Simulation summary

We ran r2SCAN on AlTaO4 [I41md] (at 300 K) and found that its frequency below which heat is carried in 100 nm grains (50%) is 98 cm-1 and its frequency below which heat is carried in 100 nm grains (90%) is 289 cm-1.
We ran rev-vdW-DF2 on BiIn2AsS2 [P3m1, no. 156] and found that its density is 5.69 g/cm³ and its energy above competing phases is 52 meV/atom.
We ran r2SCAN on ScHf2Ni4Si4 [Immm, no. 71] and found that its quadrupole coupling size (Hf) is 908 MHz, its highest NQR line (Hf) is 181 MHz, its field gradient Vzz (Ni) is -1.84 ×10²¹ V/m², its field gradient's asymmetry (Ni) is 0.81, its quadrupole coupling size (Ni) is 7.22 MHz and its highest NQR line (Ni) is 3.98 MHz.
When Dy3S2Cl5 [Pnma, no. 62] is calculated with r2SCAN, the bulk modulus is 55 GPa.
We ran r2SCAN+rVV10 on Mn3AlAs3 [Cm] and found that its density is 4.63 g/cm³, its energy above competing phases is 81 meV/atom and its cohesive energy is 3.72 eV/atom.
We ran r2SCAN+rVV10 on NaUI4 [C2/m, no. 12] and found that its energy of formation is -1.3 eV per atom.
We ran r2SCAN+rVV10 on AuInS2 [Ibam, no. 72] and found that its electron mass within layers is 0.41 m_e, its electron density of states mass is 0.61 m_e, its effective density of conduction states at 300 K is 1.2e+19 per cm³, its distance to the next conduction band is 0.11 eV, its hole mass is 0.53 m_e and its hole mass within layers is 0.50 m_e.
We ran r2SCAN on FePd4ZnGa2 [P4/mmm, no. 123] and found that its electrons per atom (filled shells, Ga 4s) is 1.2, its band centre from the Fermi level (filled shells, Ga 4s) is -7.43 eV, its electrons per atom (filled shells, Ga 4p) is 2.5 and its band centre from the Fermi level (filled shells, Ga 4p) is -3.92 eV.
When Sr2SiO4 [P21/m] is calculated with PBEsol, the shear modulus (Hill average) is 26.23 GPa, the Young's modulus (Hill average) is 69.49 GPa, the Poisson's ratio (Hill average) is 0.325, the longitudinal speed of sound in a polycrystal is 4.822 km/s and the transverse speed of sound in a polycrystal is 2.457 km/s.
We ran r2SCAN+rVV10 on MnInAlSe4 [I-4, no. 82] and found that its net moment is 0.0 μB per atom.
We ran r2SCAN on MoNi3 [R-3m, no. 166] and found that its density of states within about 0.2 eV of the Fermi level is 1.258 states/eV per atom, its mean Fermi velocity is 3.105 10⁵ m/s, its spin polarisation near the Fermi level is -49.88 % and its largest spin moment on one atom is 0.712 μB.
When MgFeSn2O6 [P1] is calculated with r2SCAN+U, the mean on site force constant (Mg) is 144 N/m, the mean on site force constant (Fe) is 146 N/m, the mean on site force constant (Sn) is 431 N/m and the mean on site force constant (O) is 209 N/m.
When Pd3Pb2P [P4_132, no. 213] is calculated with r2SCAN, the density is 11.37 g/cm³, the energy above competing phases is 122 meV/atom, the cohesive energy is 3.80 eV/atom and the states at Fermi level is 0.32 per eV per atom.
When a magnesium-for-samarium substitution in double perovskite Sr2SmSbO6 (defect formation energy minimized over growth conditions) is calculated with r2SCAN with HSE06 band edges, the formation energy with Fermi level at valence band top (charge +1) is 1.29 eV, the formation energy with Fermi level at valence band top (charge 0) is 1.34 eV and the formation energy with Fermi level at valence band top (charge -1) is 2.48 eV.
We ran r2SCAN+rVV10 with HSE06 band edges on P42/mnm IrO2(100) on Fd-3m Ca2Ta2O7(110) (remark: this method failed a lab check: a barrier's change between two metals on one substrate) and found that its electron barrier is 2.55 eV and its hole barrier is 1.16 eV.
We ran r2SCAN on MnCu2Au2 [C2/m] and found that its elastic constant (C44) is 65.6 GPa, its elastic constant (C55) is 39.2 GPa, its elastic constant (C66) is 66.0 GPa, its elastic constant (C15) is 15.9 GPa, its elastic constant (C25) is 5.4 GPa and its elastic constant (C35) is -14.4 GPa.
When the ZnSe0.4375Te0.5625/Hg0.4375Zn0.5625Se interface (substrate: InP(001)) is calculated with HSE06 + spin-orbit coupling, the electron barrier from the first layer into the second is -1.231 eV, the hole barrier from the first layer into the second is 0.324 eV, the calculated first layer's gap is 1.893 eV and the calculated second layer's gap is 0.986 eV.
We ran HSE06 on a hydrogen–nitrogen defect pair (H_i–N_O) in InGaZnO4 [P2/m, no. 10] (alloy in an ordered configuration) and found that its net spin moment (charge 0) is 0 μB.
We ran r2SCAN+rVV10 on orthorhombic YF3(010)/cubic La2Hf2O7(110) and found that its work of separation is 0.730 J/m², its shortest distance across is 2.18 Å and its interface dipole is 0.842 eV.
We ran r2SCAN + spin-orbit coupling on electrons in Mg4TiN4 [P-1, no. 2] and found that its Seebeck coefficient at 600 K (doping 1e+18 per cm³) is -500 μV/K, its Seebeck coefficient at 600 K (doping 1e+19 per cm³) is -304 μV/K and its Seebeck coefficient at 600 K (doping 1e+20 per cm³) is -130 μV/K.
When RbLiMg(BH4)4 [Aea2, no. 41] is calculated with r2SCAN, the electron mass (along b) is 0.85 m_e, the electron mass (along a) is 0.89 m_e and the electron mass (along c) is 3.1 m_e.
We ran a dielectric-dependent hybrid + spin-orbit coupling on the BaSn0.25Ti0.75O3/AgNbO3 interface (substrate: GdScO3(001)) (remark: this method failed a lab check: barrier for electrons) and found that its electron barrier from the first layer into the second is -0.565 eV.
We ran r2SCAN+DMFT at 600 K with a fixed double counting on ordered Zr0.5Ti0.5MnGe [Amm2, no. 38] and found that its magnetic ions' share of the states at the poorer edge of the gap by DMFT, taken as 0 if there is no gap or a wide band sets it is 0.00 %.
When a fluorine-for-oxygen substitution in amorphous Hf33.33O66.67 is calculated with HSE06 (remark: this method failed its lab check; a learned potential made the glass; the carrier often lies away from the defect), the standard deviation over sites of the transition level above valence band (+1/0) is 0.38 eV.
We ran r2SCAN on VPd2Pt4 [C2/m, no. 12] and found that its net moment is 0.1 μB per atom.
We ran r2SCAN on SmZn3P3 [P6_3/mmc, no. 194] and found that its electron density of states mass is 1.3 m_e, its effective density of conduction states at 300 K is 3.7e+19 per cm³, its distance to the next conduction band is 0.00 eV, its hole mass is 0.43 m_e, its hole density of states mass is 0.71 m_e and its effective density of valence states at 300 K is 1.5e+19 per cm³.
When La4Bi2AsN2 [C2/m, no. 12] is calculated with r2SCAN+rVV10, the states at the Fermi level is 0.31 per eV per atom.
We ran r2SCAN on Sr2MgAg3 [Cm, no. 8] and found that its absorption of a small sphere in water (400 to 700 nm) is 31 μm²/μm³ and its absorption of a small sphere in water (700 to 1350 nm) is 5.6 μm²/μm³.
When Ba2IrPt3Sn4 [P-4m2, no. 115] is calculated with r2SCAN, the volume is 24 Å³ per atom.
When the cubic BN(110)/t-HfO2(100) interface is calculated with r2SCAN+rVV10 with HSE06 band edges, the valence offset (film less substrate) is 1.76 eV and the conduction offset (film less substrate) is 1.25 eV.
When Fe2AlSi [P4/mmm, no. 123] is calculated with r2SCAN, the colour CIELAB (L*) is 75, the colour CIELAB (b*) is 4 and the colour CIELAB (C*) is 5.
We ran r2SCAN+rVV10 on C8H6ClNO2 [P2_12_12_1, no. 19] and found that its electron density of states mass is 11 m_e, its effective density of conduction states at 300 K is 8.8e+20 per cm³, its distance to the next conduction band is 0.00 eV, its hole mass is 5.5 m_e, its hole density of states mass is 10 m_e and its effective density of valence states at 300 K is 8.3e+20 per cm³.